| formula | space group | case | method | remark | surface electron affinity χ [eV] |
|---|---|---|---|---|---|
| La2I5 | #11 | (0 1 0)-oriented surface, 8.6 Å film | GGA-PBEsol | - | 3.32 |
| CaCl2·6H2O | P321 | (10-11) surface, ending in H over HO (out of HO2), H, H, O and H, from the bulk band edges | r2SCAN+rVV10 | - | 1.40 |
| Sr3Ga4O9 | #2 | (0 1 0)-oriented surface, Sr-terminated, with O beneath, from the bulk band edges | r2SCAN meta-GGA | - | 1.42 |
| HgBeSe2 | I-42d | (102) surface, ending in Se over Hg2Be2Se2, from the bulk band edges | HSE06 hybrid DFT | - | 4.28 |
| Hg(NO3)I | Pnma | (001) surface, ending in I over 2 O, from the bulk band edges | HSE06 hybrid DFT | - | 3.73 |
| Na3HoCl6 | #14 | (0 1 0)-oriented surface, Cl-terminated, with Cl beneath, from the bulk band edges | r2SCAN+rVV10 | 4f levels left out | 2.10 |
| LaSb3O9 | #63 | (1 0 0)-oriented surface, terminated by 2 O, with LaSb3O5 beneath, from the bulk band edges | r2SCAN meta-GGA | - | 5.30 |
| K4Ru2OCl10 | I4/mmm | (101) surface, ending in half a plane of K over 2 Cl, from the bulk band edges | HSE06 hybrid DFT | - | 4.85 |